Within r2SCAN shifted to the HSE06 gap, Y3ScC2S2 (P3m1) is found to have a computed E_onset − Eg of 0.41 eV, a threshold energy for direct absorption of 10 per micrometer of 1.24 eV, an α at 589 nm (direct transitions only) of 18 per μm and an ideal PCE at 0.5 μm absorber thickness (direct transitions only) of 14.7 %.
Within r2SCAN meta-GGA, orthorhombic ScCuSi (No. 62) is found to have a Sc 3d projected DOS at the Fermi level (states/eV per Sc atom) of 0.57, a Cu 3d projected DOS at the Fermi level (states/eV per Cu atom) of 0.071 and a Si 3p projected DOS at the Fermi level (states/eV per Si atom) of 0.13.
Within r2SCAN meta-GGA, LaY2Ge4 (Immm) is found to have a shear elastic modulus of 35.1 GPa, an E-modulus of 91.2 GPa, a lateral contraction ratio ν of 0.30, a mass density of 6.22 g cm⁻³, an inverse volume compressibility of 75.6 GPa and an AU of 4.5.
Within HSE06 hybrid DFT, monoclinic C40H26Br2 (No. 5) is found to have a computed lowest direct bandgap of 3.17 eV and a computed Eg^SOC of 3.05 eV.